DFT results

compound, symmetry, theory, result
AlLa2SrO, P4/mmm, r2SCAN+rVV10, "ε″ (interband, 3 eV) 6.9; ε″ (interband, 5 eV) 5.0"
TaNb6Ir, Cmmm, r2SCAN, "ε″ (interband, 0.5 eV) 99; ε″ (interband, 0.75 eV) 68; ε″ (interband, 1 eV) 59; ε″ (interband, 1.25 eV) 49; ε″ (interband, 1.5 eV) 38; ε″ (interband, 2 eV) 28"
Al3Ga3Ag2, C2/m, r2SCAN, "ε″ (interband, 0.5 eV) 154; ε″ (interband, 0.75 eV) 104; ε″ (interband, 1 eV) 69; ε″ (interband, 1.25 eV) 47; ε″ (interband, 1.5 eV) 37; ε″ (interband, 2 eV) 25"
Sn4AgIr2, R-3m, r2SCAN, "ε″ (interband, 0.5 eV) 60; ε″ (interband, 0.75 eV) 36; ε″ (interband, 1 eV) 23; ε″ (interband, 1.25 eV) 22; ε″ (interband, 1.5 eV) 19; ε″ (interband, 2 eV) 12"
Zr10WSb5, I422, r2SCAN, "ε″ (interband, 3 eV) 12; ε″ (interband, 5 eV) 11"
Sn2AsS, R-3m, r2SCAN, "ε″ (interband, 0.5 eV) 14; ε″ (interband, 0.75 eV) 3.0; ε″ (interband, 1 eV) 1.3; ε″ (interband, 1.25 eV) 2.4; ε″ (interband, 1.5 eV) 5.5; ε″ (interband, 2 eV) 56"
RhPdCuAl, F-43m, r2SCAN, "ε″ (interband, 0.5 eV) 14; ε″ (interband, 0.75 eV) 22; ε″ (interband, 1 eV) 27; ε″ (interband, 1.25 eV) 26; ε″ (interband, 1.5 eV) 26; ε″ (interband, 2 eV) 19"
AlInYLa, P4mm, r2SCAN, "ε″ (interband, 0.5 eV) 12; ε″ (interband, 0.75 eV) 24; ε″ (interband, 1 eV) 39; ε″ (interband, 1.25 eV) 42; ε″ (interband, 1.5 eV) 37; ε″ (interband, 2 eV) 26"
RhRuMgCe, Pmmm, r2SCAN, "ε″ (interband, 0.5 eV) 17; ε″ (interband, 0.75 eV) 35; ε″ (interband, 1 eV) 38; ε″ (interband, 1.25 eV) 31; ε″ (interband, 1.5 eV) 25; ε″ (interband, 2 eV) 25"
LuAgSn, P63mc, r2SCAN, "ε″ (interband, 0.5 eV) 6.7; ε″ (interband, 0.75 eV) 3.5; ε″ (interband, 1 eV) 21; ε″ (interband, 1.25 eV) 15; ε″ (interband, 1.5 eV) 12; ε″ (interband, 2 eV) 35"
Al4Rh2Co, P4/mmm, r2SCAN, "ε″ (interband, 0.5 eV) 66; ε″ (interband, 0.75 eV) 31; ε″ (interband, 1 eV) 21; ε″ (interband, 1.25 eV) 19; ε″ (interband, 1.5 eV) 18; ε″ (interband, 2 eV) 14"
Ti6IrTe2, P-62m, r2SCAN, "ε″ (interband, 3 eV) 19; ε″ (interband, 5 eV) 7.6"
Y3Au4Si2, C2/m, r2SCAN, "ε″ (interband, 0.5 eV) 36; ε″ (interband, 0.75 eV) 51; ε″ (interband, 1 eV) 45; ε″ (interband, 1.25 eV) 31; ε″ (interband, 1.5 eV) 26; ε″ (interband, 2 eV) 15"
Ag2SrAs2, I4/mmm, r2SCAN, "ε″ (interband, 3 eV) 9.2; ε″ (interband, 5 eV) 9.5"
In2SrGe, P21/m, r2SCAN, "ε″ (interband, 0.5 eV) 52; ε″ (interband, 0.75 eV) 37; ε″ (interband, 1 eV) 30; ε″ (interband, 1.25 eV) 27; ε″ (interband, 1.5 eV) 25; ε″ (interband, 2 eV) 24"
Ca5Mg2Ni2, Cmce, r2SCAN, "ε″ (interband, 3 eV) 6.4; ε″ (interband, 5 eV) 1.7"
W2YLaC3, Cm, r2SCAN, "ε″ (interband, 0.5 eV) 48; ε″ (interband, 0.75 eV) 37; ε″ (interband, 1 eV) 33; ε″ (interband, 1.25 eV) 30; ε″ (interband, 1.5 eV) 22; ε″ (interband, 2 eV) 13"
BaRhGe, P4/nmm, r2SCAN+rVV10, "ε″ (interband, 0.5 eV) 15; ε″ (interband, 0.75 eV) 22; ε″ (interband, 1 eV) 24; ε″ (interband, 1.25 eV) 23; ε″ (interband, 1.5 eV) 18; ε″ (interband, 2 eV) 9.1"
In7AuSr2, P4mm, r2SCAN, "ε″ (interband, 0.5 eV) 39; ε″ (interband, 0.75 eV) 32; ε″ (interband, 1 eV) 22; ε″ (interband, 1.25 eV) 29; ε″ (interband, 1.5 eV) 39; ε″ (interband, 2 eV) 26"
AsTe, P-3m1, r2SCAN+rVV10, "ε″ (interband, 0.5 eV) 36; ε″ (interband, 0.75 eV) 52; ε″ (interband, 1 eV) 68; ε″ (interband, 1.25 eV) 81; ε″ (interband, 1.5 eV) 83; ε″ (interband, 2 eV) 58"
CaCu3Co4O12, Im-3, r2SCAN+U, "ε″ (interband, 0.5 eV) 1.8; ε″ (interband, 0.75 eV) 0.76; ε″ (interband, 1 eV) 1.4; ε″ (interband, 1.25 eV) 2.2; ε″ (interband, 1.5 eV) 3.7; ε″ (interband, 2 eV) 5.1"
Cu4MnCl6F, F-43m, r2SCAN+U, "ε″ (interband, 0.5 eV) 4.7; ε″ (interband, 0.75 eV) 1.1; ε″ (interband, 1 eV) 0.39; ε″ (interband, 1.25 eV) 0.96; ε″ (interband, 1.5 eV) 0.04; ε″ (interband, 2 eV) 0.10"
D023 Pd3Mn, -, r2SCAN, "ε″ (interband, 3 eV) 15; ε″ (interband, 5 eV) 5.2"
UCoP2, P4/nmm, r2SCAN, "ε″ (interband, 0.5 eV) 47; ε″ (interband, 0.75 eV) 48; ε″ (interband, 1 eV) 31; ε″ (interband, 1.25 eV) 25; ε″ (interband, 1.5 eV) 24; ε″ (interband, 2 eV) 19"
In2Cu2Pd2TiZr, P-4m2, r2SCAN, "ε″ (interband, 3 eV) 13; ε″ (interband, 5 eV) 10"
La2MgRuC, P4/mmm, r2SCAN, "ε″ (interband, 3 eV) 9.2; ε″ (interband, 5 eV) 6.1"
CoMoTa2, Fm-3m, r2SCAN, "ε″ (interband, 3 eV) 26; ε″ (interband, 5 eV) 14"
Rh3TiHf2, P-3m1, r2SCAN, "ε″ (interband, 3 eV) 12; ε″ (interband, 5 eV) 13"
Al20Cr2La, Fd-3m, r2SCAN, "ε″ (interband, 0.5 eV) 168; ε″ (interband, 0.75 eV) 135; ε″ (interband, 1 eV) 94; ε″ (interband, 1.25 eV) 58; ε″ (interband, 1.5 eV) 43; ε″ (interband, 2 eV) 29"
MAX-phase InZr2N, -, r2SCAN, "ε″ (interband, 0.5 eV) 26; ε″ (interband, 0.75 eV) 29; ε″ (interband, 1 eV) 28; ε″ (interband, 1.25 eV) 27; ε″ (interband, 1.5 eV) 24; ε″ (interband, 2 eV) 24"
Zn5PdLa6, Cmmm, r2SCAN, "ε″ (interband, 0.5 eV) 82; ε″ (interband, 0.75 eV) 41; ε″ (interband, 1 eV) 29; ε″ (interband, 1.25 eV) 28; ε″ (interband, 1.5 eV) 25; ε″ (interband, 2 eV) 20"
CuPdCaGe2, I-4m2, r2SCAN, "ε″ (interband, 0.5 eV) 44; ε″ (interband, 0.75 eV) 23; ε″ (interband, 1 eV) 15; ε″ (interband, 1.25 eV) 12; ε″ (interband, 1.5 eV) 9.3; ε″ (interband, 2 eV) 9.9"